Simulation summary

| Crystal | Symmetry | Method | Result | measured |
|---|---|---|---|---|
| rhombohedral AuNaF2 | No. 166 | r2SCAN | mass density 7.17 g/cc; signed distance to the hull of all other phases (positive above) 51 meV atom⁻¹; energy of cohesion 3.45 eV/atom | - |
| MgMn2Ir4Zn | P4/mmm | r2SCAN | mass density 14.52 g/cc; energy of cohesion 5.13 eV/atom; density of states at the Fermi energy 0.48 per eV per atom | - |
| cubic perovskite cesium cadmium bromide | No. 221 | r2SCAN | mass density 4.73 g/cc; signed distance to the hull of all other phases (positive above) 21 meV atom⁻¹; energy of cohesion 2.63 eV/atom | CsCdBr3 (hexagonal, P63/mmc): density = 4.77 g/cm³ |
| orthorhombic Ti2N2ICl | No. 25 | rev-vdW-DF2 | mass density 4.23 g/cc | - |
| orthorhombic HfSCl | No. 59 | r2SCAN+rVV10 | mass density 6.29 g/cc; signed distance to the hull of all other phases (positive above) 28 meV atom⁻¹; energy of cohesion 5.60 eV/atom; density of states at the Fermi energy 0.33 per eV per atom | - |
| orthorhombic ZnCuLi | No. 74 | PBEsol | mass density 5.36 g/cc; density of states at the Fermi energy 0.38 per eV per atom | - |
| ice XI (water) | - | r2SCAN+rVV10 | mass density 1.01 g/cc; signed distance to the hull of all other phases (positive above) -343 meV atom⁻¹; energy of cohesion 3.57 eV/atom | density = 0.92 g/cm³ (ice XI (orthorhombic)); H2O (ice, P63/mmc): cohesive energy = 977.22 kJ/mol (270 K, enthalpy of atomisation from thermochemical data) |
| monoclinic ZnPdBa7 | No. 12 | r2SCAN | mass density 4.11 g/cc; energy of cohesion 2.36 eV/atom | - |
| K2CoVO4(OH) | Ama2 | r2SCAN+U | mass density 2.67 g/cc; signed distance to the hull of all other phases (positive above) 29 meV atom⁻¹ | - |
| rhombohedral Re2V2Al2O15 | No. 166 | LDA | mass density 3.93 g/cc | - |
| tetragonal NbN (niobium nitride) | No. 109 | PBEsol | mass density 8.335 g/cc; mean NN distance 2.205 Å; lattice parameter along the a axis 2.885 Å; c 10.24 Å; mean bond length between the N site and its 6 nearest neighbours 2.219 Å | NbN (δ, cubic, Fm-3m): density = 8.3 g/cm³ |
| CsCoF4 | P4/mmm | r2SCAN+rVV10 | mass density 4.62 g/cc; signed distance to the hull of all other phases (positive above) -18 meV atom⁻¹; energy of cohesion 4.14 eV/atom | - |